Simulation summary

compound; space group; theory; remark; result
MnVO(PO4); P-1; r2SCAN+U; -; "site-averaged Mn spin moment (incl. induced contributions) 5 μB; site-averaged V spin moment (incl. induced contributions) 2 μB"
olivine ferric phosphate; Pnma; r2SCAN+U; -; site-averaged Fe spin moment (incl. induced contributions) 5 μB
copper(II) sulfate (CuSO4); P2_1/m; r2SCAN+U+rVV10; -; site-averaged Cu spin moment (incl. induced contributions) 1 μB
CuPdO2; Pmna; r²SCAN; -; site-averaged Cu spin moment (incl. induced contributions) 0.84 μB
YMnW2O8; P-1; r²SCAN; -; site-averaged Mn spin moment (incl. induced contributions) 4.83 μB
RhPd2Pt2; R-3m; r²SCAN; -; "site-averaged Rh spin moment (incl. induced contributions) 1.16 μB; site-averaged Pd spin moment (incl. induced contributions) 0.32 μB; site-averaged Pt spin moment (incl. induced contributions) 0.41 μB"
MgIr2O6; P4_2/mnm; r²SCAN; The state that began with all its spins parallel has lost its moments, and lies 11 meV per spin above this order in r2SCAN, which is far less than parallel spins do in the model. So its spins don't follow the model, and none of these values can be relied on; site-averaged Ir spin moment (incl. induced contributions) 0.73 μB
CrTiVO6; P4_2nm; r2SCAN+U; -; site-averaged Cr spin moment (incl. induced contributions) 3 μB
Cs2CoPdO4; C2/m; r2SCAN+U+rVV10; -; site-averaged Co spin moment (incl. induced contributions) 3 μB
TiMnFeSb; F-43m; r²SCAN; -; "site-averaged Mn spin moment (incl. induced contributions) 2.56 μB; site-averaged Fe spin moment (incl. induced contributions) 1.75 μB"
C12H20CuN12Na2O18; P-1; r2SCAN+rVV10; -; site-averaged Cu spin moment (incl. induced contributions) 1 μB
RbTl2CrBr6; R-3; r2SCAN+U+rVV10; -; site-averaged Cr spin moment (incl. induced contributions) 3 μB
C12H24MnN6O8; P-1; r2SCAN+rVV10; -; site-averaged Mn spin moment (incl. induced contributions) 5 μB
BaPdRhO6; P312; r²SCAN; -; site-averaged Rh spin moment (incl. induced contributions) 3 μB
RbTcO3; P-1; r²SCAN; With all its spins parallel, the crystal lies 35 meV per spin above this order in r2SCAN, which is far less than in the model. So its spins don't follow the model, and none of these values can be relied on; site-averaged Tc spin moment (incl. induced contributions) 0.46 μB
CuMnVO4; Cmcm; r2SCAN+U; -; site-averaged Mn spin moment (incl. induced contributions) 5 μB